First-principles data

Ca2PtO4 in Pbam
functional: r2SCAN meta-GGA
hole effective mass along b: 1.5 m_e
hole effective mass along c: 2.1 m_e
effective mass of holes in the a direction: 3.6 m_e

MgPtNiAl in F-43m, (110) surface, 17.0 Å film
functional: DFT-LDA
work function: 4.60 eV

CsAgBiCl6 in C2
functional: r2SCAN+rVV10
hole effective mass along b: 14 m_e
m* of holes at 2° from the normal to (100): 17 m_e

Au3Sb2F18 in P21/c
functional: r2SCAN+rVV10
pressure derivative of the band gap: 13.7 meV/GPa
theoretical change in band gap per unit volumetric strain: -0.39 eV
theoretical logarithmic volume derivative of the minimum direct bandgap: -0.42 eV
B: 28.8 GPa

ScAlGe in P4/nmm
functional: DFT (PBEsol)
lowest optical phonon frequency at Γ (imaginary shown as negative): 87.07 1/cm

LaSn2Ge in P4/mmm
functional: r2SCAN meta-GGA
optical dielectric constant (real part, 633 nm): -15
dielectric loss factor ε″ at 633 nm wavelength: 21

Hf2Au contact to ZnSe (110)
functional: r2SCAN meta-GGA
interfacial energy γ: 0.47 J m-2

B2 GdCd(110) slab, GdCd termination above GdCd
functional: r2SCAN meta-GGA
mean in-plane tensile surface stress: 0.8 N/m

MnNi4Pt5 in Pmmm
functional: r2SCAN meta-GGA
magnetic moment on the manganese atom: -3.94 Bohr magnetons

Pd4InSb(011) slab in Pnma
functional: r2SCAN meta-GGA
surface energy: 1.03 J m-2

LiMnVO4 in P4122
functional: r2SCAN+U
heat of formation: -2.37 eV/atom

Nb2Ru3Ge2 in R3m, conduction-band electrons
functional: r2SCAN with spin–orbit coupling
remark: The undoped crystal's own electrons and holes change the coefficient by 10 μV/K or more up to 10¹⁸ per cm³ at 300 K, up to 10¹⁹ at 600 K and up to 10²⁰ at 900 K, and the second set's often at heavier doping and lower temperature too. Those values hang on the gap, and on giving electrons and holes the same relaxation time. HSE06 gives these bands a gap of 0.69 eV
S (300 K, doping 1e+18 cm⁻³): -431 uV/K
S (300 K, doping 1e+19 cm⁻³): -254 uV/K
S (300 K, doping 1e+20 cm⁻³): -94 uV/K
S (300 K, doping 1e+21 cm⁻³): -22 uV/K